DFT results

Within r2SCAN+rVV10, a rock-salt NbN(100)/trigonal CaCd$_2$Sb$_2$(0001) junction is found to have a shortest nearest-neighbour distance across the interface of 2.40 Å and an interface dipole of -0.49 eV.

Within r2SCAN+rVV10, a rhombohedral AgScO$_2$(01$\bar{1}$2)/SiO$_2$(110) (I$\bar{4}$2d) junction is found to have a shortest nearest-neighbour distance across the interface of 1.66 Å.

Within r2SCAN+rVV10, an orthorhombic perovskite GdGaO$_3$(100)/trigonal SiO$_2$(10$\bar{1}$0) junction, lattice match 2 is found to have a shortest nearest-neighbour distance across the interface of 1.64 Å.

Pm-3n V3Ge(100) on P-421m AgYTe2(100) was studied in r2SCAN+rVV10, where its shortest nearest-neighbour distance across the interface equals 2.61 Å and its interface dipole equals -1.19 eV.

Within r2SCAN+rVV10, a tetragonal Sn(101)/high-temperature hexagonal BaAl$_2$O$_4$(0001) junction is found to have a shortest nearest-neighbour distance across the interface of 2.13 Å and an interface dipole of 2.96 eV.

Within r2SCAN+rVV10, a tetragonal Ni$_2$B(110)/chalcopyrite AgGaTe$_2$(110) junction is found to have a shortest nearest-neighbour distance across the interface of 2.27 Å and an interface dipole of 0.115 eV.

a cubic LuS(100)/orthorhombic perovskite YScO$_3$(100) junction was studied in r2SCAN+rVV10, where its shortest nearest-neighbour distance across the interface equals 2.13 Å and its interface dipole equals -0.174 eV.

P3221 SiO2(10-10) on P42/mnm TiO2(110), fit 3 was studied in r2SCAN+rVV10, where its shortest nearest-neighbour distance across the interface equals 1.62 Å.

Within r2SCAN+rVV10, a trigonal Ta$_2$C(10$\bar{1}$0)/cubic Ca$_3$BiN(100) junction is found to have a shortest nearest-neighbour distance across the interface of 2.04 Å.

Within r2SCAN+rVV10, an inverse perovskite Ti$_3$AlN(100)/cubic BP(100) junction is found to have a shortest nearest-neighbour distance across the interface of 2.02 Å.

Within r2SCAN+rVV10, P-3m1 NiTe2(0001) on R-3m GeSb2Te4(0001), fit 2 is found to have a shortest nearest-neighbour distance across the interface of 3.52 Å and an interface dipole of 0.188 eV.

Within r2SCAN+rVV10, a hexagonal CrSi$_2$(10$\bar{1}$0)/t-ZrO$_2$(100) junction is found to have a shortest nearest-neighbour distance across the interface of 1.98 Å.

Within r2SCAN+rVV10, a cubic HfN(100)/tetragonal ZnGeAs$_2$(110) junction is found to have a shortest nearest-neighbour distance across the interface of 2.84 Å and an interface dipole of -2.26 eV.

an α-CaF$_2$(111)/SiO$_2$(110) (I$\bar{4}$2d) junction was studied in r2SCAN+rVV10, where its shortest nearest-neighbour distance across the interface equals 1.60 Å.

Within r2SCAN+rVV10, a MgCu2-type YPt$_2$(111)/orthorhombic Te$_2$SO$_7$(110) junction is found to have a shortest nearest-neighbour distance across the interface of 2.10 Å and an interface dipole of -1.05 eV.

an orthorhombic CuSe$_2$(010)/α-CaF$_2$(111) junction was studied in r2SCAN+rVV10, where its shortest nearest-neighbour distance across the interface equals 2.91 Å and its interface dipole equals 0.07 eV.